C6H4Cl3CsN2O3 (space group P21/m) / r2SCAN+rVV10 / ΔE_hull 229 meV/atom / atomization energy per atom 4.73 eV/atom / density 2.47 g cm⁻³
Sr2CaPd4Sn3 (space group P-4m2, No. 115) / r2SCAN meta-GGA / average volume per atom 24.1 Å³/atom
KPN2 (space group Fd-3m, No. 227) / PET-MAD-S 1.6 (machine-learned potential) / min. optical phonon freq. at Γ (imag. as negative) -192.3 1/cm
KLiBaZnF6 (space group F-43m, No. 216) / r2SCAN meta-GGA / density of states effective mass for electrons 0.59 m₀ / effective density of states in the conduction band at 300 K 1.1e+19 cm⁻³ / energy separation between the two lowest conduction bands 1.03 eV / effective mass of holes 3.4 m₀ / hole density-of-states effective mass 14 m₀ / hole effective density of states (Nv) at 300 K 1.4e+21 cm⁻³
CsZP (space group R-3c, No. 167), calculated at 300 K / r2SCAN meta-GGA / κ_L along a 1.9 W/mK / lattice thermal conductivity along the b axis 1.9 W/mK / lattice thermal conductivity κ_l in the c direction 2.2 W/mK
YSc3O6 (space group P2_1/m, No. 11), vacancy on the O sublattice, 2e site at (0.47, 0.25, 0.1), most favorable growth conditions for the defect / r2SCAN with HSE06 band edges (remark: further charges may be stable) / defect formation enthalpy with the Fermi energy at midgap -2.75 eV
LaBiOSe2 (space group P4/nmm, No. 129) / HSE06 + spin-orbit coupling / intrinsic Seebeck coefficient at 300 K with DOS scattering -436 μV/K / intrinsic Seebeck coefficient at 600 K with DOS scattering -220 μV/K / intrinsic Seebeck coefficient at 900 K with DOS scattering -167 μV/K
LiMgPd2Al2 (space group P-3m1) / r2SCAN meta-GGA / Pd 4d PDOS at E_F (states/eV/Pd atom) 0.16 / Al 3p PDOS at E_F (states/eV/Al atom) 0.37